Calculated properties

PdCrO2 in R-3m by r2SCAN+rVV10 -> unit-cell volume (hexagonal axes) 132.5 Å³, number of formula units Z 3
Zn2SSe in Pmn21 by DFT (PBEsol) -> unit-cell volume 166.2 Å³, number of formula units Z 2
Mg2LaSi2 in P4/mmm by r2SCAN meta-GGA -> unit-cell volume (5 atoms) 108.6 Å³
As3GaN4 in P3m1 by SevenNet-l3i5 (machine-learned potential) -> unit-cell volume 123.8 Å³, number of atoms in the cell 8, volume per atom 15.47 Å³
RhMg2H6 in Fm-3m by r2SCAN meta-GGA -> unit-cell volume 285.5 Å³, number of formula units Z 4
K2Sb2ZrS6 in P-3 by MACE-MPA-0 (machine-learned potential) -> unit-cell volume 310.9 Å³, number of formula units Z 1
Al3PAs2 in P3m1 by DFT (PBE) -> unit-cell volume 135.7 Å³, number of atoms in the cell 6, volume per atom 22.61 Å³
Ba8Ge2P in C2/m by r2SCAN meta-GGA -> unit-cell volume 927.1 Å³, number of atoms in the cell 22
Sc3Y5O4 in C2 by r2SCAN meta-GGA -> unit-cell volume (24 atoms) 443.9 Å³
C14 Mn2Nb by DFT (PBEsol) -> unit-cell volume (Z = 4) 152.6 Å³
LiRbTe in P4/nmm by DFT-LDA -> unit-cell volume (6 atoms) 178.4 Å³
SnHgNa2S4 in I-42m by r2SCAN meta-GGA -> unit-cell volume (Z = 2) 430.7 Å³
BiO2 in C2/c by PET-OMat-S (machine-learned potential) -> unit-cell volume 357.6 Å³, number of atoms in the cell 24
FeMnVSi in P4/nmm by DFT (PBE) -> unit-cell volume (Z = 2) 89.04 Å³, volume per atom 11.13 Å³
Sn3PdNi3 in Cm by DFT (PBEsol) -> unit-cell volume 228.0 Å³, number of atoms in the cell 14
GeSi5N8 in Pm by PET-OMAD-S (machine-learned potential) -> unit-cell volume 151.0 Å³, number of atoms in the cell 14